DFT results

Calculations on RbMgCO3F in P-6c2 with HSE06 yield a calculated bandgap energy of 6.85 eV. Calculations on Ta3TiO6 in R-3 with PBE yield a density ρ of 8.60 g/cc, a formation energy with respect to competing phases of -39 meV/atom and a cohesive energy Ec of 7.39 eV atom⁻¹. With r²SCAN, we obtain for Pb2Cs2S3 in R32 a magnetic moment per atom of 0.00 μB per atom. With r²SCAN+rVV10, we obtain for Nb2PTe2 in R-3m a spin polarization P of the electric current (P < 0 for minority spin) of 0.0 %, an RMS Fermi velocity vF,rms of 5.01 10⁵ m/s, a lowest intraband plasma frequency over all polarization directions of 0.64 eV, a ρ0λ of 21.8 10⁻¹⁶ Ω m², a ρλ along the best axis of 14.7 10⁻¹⁶ Ω m² and a worst-axis ρλ product of 528.2 10⁻¹⁶ Ω m². With r²SCAN, we obtain for FeSrLiNaN2 in P-4n2 a magnetic moment per atom of 0.00 μB per atom. Calculations on manganese chromate in P21/c with HSE06 yield a ΔHf of -1.75 eV atom⁻¹. Calculations on Ni13Li6Si6O32 in C2/m with r²SCAN yield a density ρ of 4.86 g/cc, a formation energy with respect to competing phases of 53 meV/atom, a cohesive energy Ec of 5.20 eV atom⁻¹ and an electronic density of states at the Fermi level N(EF) of 0.30 per eV per atom. Calculations on Al2CoFe in Fm-3m (ISPIN = 1) with r²SCAN yield a shear modulus of elasticity of 141 GPa and a Young's modulus of 343 GPa. With PBEsol, we obtain for O3-NaRhO2 in R-3m (+3% biaxial strain in the (0001) plane) an elastic stiffness constant C33 of 141.5 GPa, an elastic stiffness constant C44 of 52.45 GPa, a strain energy of 17.70 meV/atom, an average in-plane stress (σxx + σyy)/2 (tensile > 0) of 8.827 GPa, a Poisson's ratio from the Hill-averaged bulk and shear moduli of 0.235 and an aggregate compressional wave velocity VP of 5.870 km/s. With the Bethe-Salpeter equation (on r²SCAN's bands), we obtain for TiBr2F2 in I4/mmm a BSE binding energy of the lowest singlet exciton of 0.901 eV and an exciton singlet–triplet splitting of 5.2 meV. Calculations on chlorine trifluoride oxide in P21/m with r²SCAN+rVV10 yield a magnetic moment per atom of 0.00 μB per atom. With r²SCAN+U, we obtain for K4GeV7O20 in Pc (remark: the magnetic order is undecided) a largest site-resolved magnetic moment of 0.79 μ_B, a Js of 0.05 T and a lowest energy among non-FM spin configurations, referenced to FM of 0.0 meV per magnetic atom.